Simulation summary

formula & symmetry & method & result \\
\hline
SnAuCa & Imm2, #44 & DFT-r2SCAN & plasma energy 3.5 eV; root mean square Fermi speed 0.55 ×10⁶ m/s; states of both spins at Fermi level 0.37 per eV per atom; electron phonon coupling lambda 0.43; transport electron phonon coupling 0.41; phonon energy below which half of the transport coupling lies 8.8 meV \\
Zn$_{3}$Pt$_{13}$ & Amm2, #38 & DFT-r2SCAN & electrons per atom (filled shells, Pt 5d) 9.0; band centre from the Fermi level (filled shells, Pt 5d) -3.31 eV; electrons per atom (filled shells, Zn 3d) 10; band centre from the Fermi level (filled shells, Zn 3d) -7.19 eV \\
Ba0.5Pb0.5HfO3/Ba0.5Pb0.5Hf0.5Ti0.5O3 on BaHf0.25Ti0.75O3(001) & - & a dielectric-dependent hybrid + spin-orbit coupling & hole barrier from the first layer into the second -0.0184 eV; theoretical first layer's gap 3.97 eV; theoretical second layer's gap 3.58 eV \\
Ru$_{3}$W & Pm$\bar{3}$m, #221 & DFT-r2SCAN & absorption of a small sphere in water (400 to 700 nm) 7.4 μm²/μm³; absorption of a small sphere in water (700 to 1350 nm) 2.6 μm²/μm³ \\